{"formula": "Ca19In8N7", "sg": "Fm-3m, cubic", "xc": "DFT (r2SCAN)", "formation energy [eV/atom]": -0.8}
{"formula": "La3YRu2", "sg": "C2/m, monoclinic", "xc": "DFT (r2SCAN)", "La-5d N(E_F) per eV per La atom": 0.55, "La-4f N(E_F) per eV per La atom": 0.052, "Y-4d N(E_F) per eV per Y atom": 0.64, "Ru-4d N(E_F) per eV per Ru atom": 0.30}